Computed values

## Cd2Si (#225)
SCAN results
volume of the conventional unit cell (12 atoms): 260.7 Å³
volume per atom: 21.73 Å³

## TiRhAs (#189)
r2SCAN results
unit cell volume (Z = 3): 135.1 Å³

## Co4Fe5Ga3O16 (#6)
r²SCAN+U results
unit cell volume: 295.7 Å³
number of formula units Z: 1

## BiNiO(AsO4) (#2)
r²SCAN+U results
unit cell volume: 209.1 Å³
number of atoms in the cell: 16

## NbSe2I2 (#12)
r²SCAN+D4 results
unit cell volume (20 atoms): 617.4 Å³

## Mg2SnSiN4 (I-42m)
HSE06 results
cell volume: 191.8 Å³
number of atoms in the cell: 16

## Mg3Ag3AuZn2 (P-62m)
r2SCAN results
unit-cell volume (9 atoms): 154.3 Å³
volume per atom: 17.14 Å³

## SrIr2Al3 (#63)
r2SCAN results
volume of the conventional unit cell (Z = 4): 455.5 Å³

## Nb2FeRh5 (Pbam)
r2SCAN results
conventional cell volume: 229.6 Å³
number of formula units Z: 2

## Ru3Cu (P-6m2)
PBE results
unit-cell volume (4 atoms): 54.03 Å³

## SrIrPdGa2 (P4/nmm)
PET-OMat-S (machine-learned potential) results
volume of the conventional unit cell: 200.3 Å³
number of atoms in the cell: 10
volume per atom: 20.03 Å³

## ZrS2 (#14)
PET-OMAD-S (machine-learned potential) results
unit cell volume (Z = 4): 237.5 Å³